Computed values

Within r²SCAN+SOC, free carriers (electrons) in vacancy-ordered double perovskite rubidium hexabromopalladate (remark: The undoped crystal's own electrons and holes change the coefficient by 10 μV/K or more up to 10¹⁸ per cm³ at 600 K and up to 10¹⁹ at 900 K, and the second set's often at heavier doping and lower temperature too. Those values hang on the gap, and on giving electrons and holes the same relaxation time. r2SCAN usually makes a gap too narrow. HSE06 gives these bands a gap of 1.22 eV) is found to have a Seebeck coefficient S at T = 900 K and doping concentration 1e+18 cm⁻³ of -194 uV/K, a Seebeck coefficient S at T = 900 K and doping concentration 1e+19 cm⁻³ of -268 uV/K, a Seebeck coefficient S at T = 900 K and doping concentration 1e+20 cm⁻³ of -237 uV/K and a Seebeck coefficient S at T = 900 K and doping concentration 1e+21 cm⁻³ of -80 uV/K. Within r²SCAN+rVV10, C₁₅H₁₂N₂O₂S (P2₁, monoclinic) is found to have a C 2p orbital occupancy per atom of 2.7, a barycentre of the filled part of the C 2p band referenced to the valence band edge Ev of -5.24 eV, a H 1s orbital occupancy per atom of 0.7, a barycentre of the filled part of the H 1s band referenced to the valence band edge Ev of -5.98 eV, an O 2p orbital occupancy per atom of 4.4 and a barycentre of the filled part of the O 2p band referenced to the valence band edge Ev of -3.97 eV.